## hafnium oxide (110) (Fm-3m) on dicalcium silicate (010) (Pnma)
r2SCAN+rVV10 results
interface separation energy: 2.13 J m⁻²
smallest cross-interface atomic separation: 2.00 Å
dipole-induced potential shift at the interface: 0.64 eV

## gallium antimonide (100) (F-43m) on Ba<sub>2</sub>PdF<sub>6</sub> (100) (Cmce)
r2SCAN+rVV10 results
interface separation energy: 1.10 J m⁻²
smallest cross-interface atomic separation: 1.94 Å
dipole-induced potential shift at the interface: -0.20 eV

## lithium zinc phosphide (110) (F-43m) on copper gallium sulfide (101) (I-42d)
r2SCAN+rVV10 results
interface separation energy: 0.969 J m⁻²
smallest cross-interface atomic separation: 2.23 Å
dipole-induced potential shift at the interface: -0.968 eV

## copper (100) (Fm-3m) on lanthanum aluminate (100) (Pm-3m)
r2SCAN+rVV10 results
remark: this method failed a lab check: work of separation
interface separation energy: 1.32 J m⁻²

## R32 Ni3S2(21-31) on Pnma TiSi(110), fit 2
r2SCAN+rVV10 results
interface separation energy: 1.90 J m⁻²
smallest cross-interface atomic separation: 2.16 Å
contact potential difference V<sub>CPD</sub>: 1.24 eV

## thallium chloride (110) (Pm-3m) on HgCdTe<sub>2</sub> (100) (P-4m2) [zincblende (110)]
r2SCAN+rVV10 results
interface separation energy: 0.302 J m⁻²
smallest cross-interface atomic separation: 2.61 Å
dipole-induced potential shift at the interface: -0.415 eV

## Pm-3m NdHg(110) on Im-3m W(110)
r2SCAN+rVV10 results
interface separation energy: 3.01 J m⁻²
smallest cross-interface atomic separation: 2.80 Å
contact potential difference V<sub>CPD</sub>: -1.57 eV

## Ag<sub>2</sub>BaGeS<sub>4</sub> (001) (I-42m) on BaZrN<sub>2</sub> (001) (P4/nmm)
r2SCAN+rVV10 results
interface separation energy: 0.60 J m⁻²
smallest cross-interface atomic separation: 2.09 Å
dipole-induced potential shift at the interface: 1.22 eV

## Ba<sub>2</sub>ZnSb<sub>2</sub> (010) (Ibam) on hafnium oxide (001) (Pbca), fit 2
r2SCAN+rVV10 results
interface separation energy: 0.873 J m⁻²
smallest cross-interface atomic separation: 2.59 Å
dipole-induced potential shift at the interface: -1.33 eV

## SrAg<sub>5</sub> (10-10) (P6/mmm) on tungsten (110) (Im-3m)
r2SCAN+rVV10 results
interface separation energy: 2.77 J m⁻²
smallest cross-interface atomic separation: 2.73 Å
contact potential difference V<sub>CPD</sub>: -0.835 eV

## Ia-3 Y2O3(110) on P2/c InTaO4(110)
r2SCAN+rVV10 results
interface separation energy: 2.80 J m⁻²
smallest cross-interface atomic separation: 1.98 Å
dipole-induced potential shift at the interface: -1.75 eV

## magnesium (10-10) (P6<sub>3</sub>/mmc) on molybdenum digermanide (001) (Pnma)
r2SCAN+rVV10 results
interface separation energy: 2.17 J m⁻²
smallest cross-interface atomic separation: 2.62 Å
contact potential difference V<sub>CPD</sub>: -0.627 eV